{"formula": "ZnCo3MnFe6GeO16", "sg": "Cm, #8", "xc": "r2SCAN+U", "conventional cell volume (56 atoms) [Å³]": 605.4, "volume per atom [Å³]": 10.81}
{"formula": "MgPb3", "sg": "Pm-3m, #221", "xc": "PBEsol", "conventional cell volume (Z = 1) [Å³]": 111.8}
{"formula": "Sc6PS2", "sg": "C2/m", "xc": "r2SCAN", "conventional cell volume (18 atoms) [Å³]": 380.9}
{"formula": "Cs2RbTaO8", "sg": "I-42m, #121", "xc": "LDA", "conventional cell volume (24 atoms) [Å³]": 399.5, "volume per atom [Å³]": 16.65}
{"formula": "SrTiCl6", "sg": "R-3m, #166", "xc": "PBEsol", "conventional cell volume (hexagonal axes, Z = 3) [Å³]": 820.8}
{"formula": "SrPbCu4O4", "sg": "P-1, #2", "xc": "r2SCAN+U", "conventional cell volume (20 atoms) [Å³]": 301.0}
{"formula": "cubic GaP", "xc": "PET-OMAD-S (machine-learned potential)", "conventional cell volume [Å³]": 160.8, "number of atoms in the cell": 8}
{"formula": "VCoGe2", "sg": "P4/nmm, #129", "xc": "r2SCAN", "conventional cell volume (8 atoms) [Å³]": 107.5}
{"formula": "Au4MnSe4", "sg": "I-42m, #121", "xc": "AM05", "conventional cell volume (Z = 2) [Å³]": 414.9}
{"formula": "SnZn3Se2Te2", "sg": "Amm2, #38", "xc": "vdW-DF3-opt1", "conventional cell volume [Å³]": 432.0, "number of atoms in the cell": 16, "volume per atom [Å³]": 27.00}
{"formula": "In2AlGaSe4", "sg": "P1, #1", "xc": "PET-MAD-S 1.6 (machine-learned potential)", "conventional cell volume (8 atoms) [Å³]": 222.7, "volume per atom [Å³]": 27.84}
{"formula": "K3TaNb2O9", "sg": "Amm2", "xc": "r2SCAN", "conventional cell volume [Å³]": 387.6, "number of atoms in the cell": 30, "volume per atom [Å³]": 12.92}
{"formula": "GaAlBN3", "sg": "P3m1, #156", "xc": "PBE", "conventional cell volume [Å³]": 113.7, "number of formula units Z": 2}
{"formula": "BaMg2Te3", "sg": "C2/m, #12", "xc": "r2SCAN", "conventional cell volume (Z = 4) [Å³]": 772.3}
{"formula": "MoO3", "sg": "Ama2, #40", "xc": "PBE+D3(BJ)", "conventional cell volume [Å³]": 246.6, "number of atoms in the cell": 16}
{"formula": "Ge3Sn3N8", "sg": "P-6, #174", "xc": "PBE", "conventional cell volume [Å³]": 205.7, "number of atoms in the cell": 14}
{"formula": "In3Al2BN6", "sg": "P3m1", "xc": "PBE", "conventional cell volume [Å³]": 150.5, "number of formula units Z": 1, "volume per atom [Å³]": 12.54}
{"formula": "Sr2Ca2Au3", "sg": "R-3m", "xc": "r2SCAN", "conventional cell volume (hexagonal axes, 21 atoms) [Å³]": 610.3}
{"formula": "InSbTe4", "sg": "C2/m, #12", "xc": "PBEsol", "conventional cell volume (12 atoms) [Å³]": 360.6}
{"formula": "BaIn2PbO6", "sg": "R-3, #148", "xc": "r2SCAN+rVV10", "conventional cell volume (hexagonal axes) [Å³]": 520.3, "number of atoms in the cell": 30, "volume per atom [Å³]": 17.34}
{"formula": "TiAgZnGa", "sg": "P4mm", "xc": "r2SCAN", "conventional cell volume (Z = 1) [Å³]": 62.52}
{"formula": "RaSnSe2S", "sg": "Pnma, #62", "xc": "r2SCAN+rVV10", "conventional cell volume [Å³]": 563.8, "number of formula units Z": 4}
{"formula": "ε-Au3In", "xc": "PET-MAD-S 1.6 (machine-learned potential)", "conventional cell volume (8 atoms) [Å³]": 149.3}
{"formula": "Fe7GaN2", "sg": "Fm-3m, #225", "xc": "r2SCAN", "conventional cell volume [Å³]": 437.6, "number of atoms in the cell": 40, "volume per atom [Å³]": 10.94}
{"formula": "BeCrO4", "sg": "I-4", "xc": "r2SCAN", "conventional cell volume (Z = 2) [Å³]": 177.8}
{"formula": "Cs2Ca(CO3)2", "sg": "R-3m, #166", "xc": "r2SCAN", "conventional cell volume (hexagonal axes, 33 atoms) [Å³]": 544.2, "volume per atom [Å³]": 16.49}
{"formula": "CdThF6", "sg": "Fm-3m, #225", "xc": "HSE06", "conventional cell volume (Z = 4) [Å³]": 712.1}
{"formula": "Cu3Nb2O8", "sg": "P-1, #2", "xc": "HSE06", "remark": "not the ground state", "conventional cell volume [Å³]": 151.1, "number of atoms in the cell": 13}
{"formula": "In3AlP4", "sg": "R-3m, #166", "xc": "PBEsol", "conventional cell volume (hexagonal axes, 24 atoms) [Å³]": 460.4}
{"formula": "Ta2Ru", "sg": "P-3m1, #164", "xc": "PBEsol", "conventional cell volume [Å³]": 96.25, "number of formula units Z": 2}
{"formula": "TiNi2Al", "sg": "P63/mmc, #194", "xc": "SevenNet-0 (machine-learned potential)", "conventional cell volume (Z = 2) [Å³]": 107.2}
{"formula": "CaMgBi2", "sg": "P4/nmm, #129", "xc": "r2SCAN", "conventional cell volume [Å³]": 239.9, "number of atoms in the cell": 8}